Simulation summary

## trigonal CaZn$_{2}$As$_{2}$ in No. 164, lattice parameters set to CaZn$_{2}$P$_{2}$ values
PBE results
hole eff. mass (directional harmonic avg.): 0.160 m_0

## cubic ordered Ba$_{0.75}$Ca$_{0.25}$H$_{2}$ in No. 221
PBE results
hole eff. mass (directional harmonic avg.): 0.379 m_0
VRH shear modulus G: 19.82 GPa
modulus of elasticity (Hill average): 48.95 GPa
stiffness matrix element C11: 57.14 GPa
stiffness matrix element C12: 17.63 GPa

## Sc2YAlO6 in P-6m2, at 16 GPa
PBE results
remark: doubtful
hole eff. mass (directional harmonic avg.): 1.996 m_0

## ZnTe in F-43m, +3% uniaxial strain along [111], other dimensions held
PBE results
hole eff. mass (directional harmonic avg.): 0.189 m_0
measured: unstrained ZnTe (zincblende, F-43m): hole mass 0.6 m_e

## rock-salt LiCl in Fm-3m
WC results
remark: doubtful
hole eff. mass (directional harmonic avg.): 1.114 m_0

## CdAs2O6 in P-31m
PBEsol results
remark: doubtful
hole eff. mass (directional harmonic avg.): 1.915 m_0

## alpha-lithium oxide, biaxially strained by +2% in the (001) plane
mBJ results
hole eff. mass (directional harmonic avg.): 1.742 m_0

## cristobalite-type BAsO4 in I-4
PBE+D3(BJ) results
remark: doubtful
hole eff. mass (directional harmonic avg.): 2.194 m_0

## Cd2SeSO8 in Pm
PBE results
remark: doubtful
hole eff. mass (directional harmonic avg.): 2.181 m_0

## monoclinic YScIn$_{2}$N$_{4}$ in No. 5
PBE results
remark: doubtful
hole eff. mass (directional harmonic avg.): 0.642 m_0

## tetragonal CaSc$_{2}$ZrO$_{6}$ in No. 121
PBEsol results
hole eff. mass (directional harmonic avg.): 1.071 m_0

## cubic perovskite cesium cadmium fluoride in No. 221
PBEsol results
remark: doubtful
hole eff. mass (directional harmonic avg.): 1.050 m_0